We ran r²SCAN+rVV10 on BiSn4S7 (Cm) and found that its ρλ along the worst axis is 152 ×10⁻¹⁶ Ω m².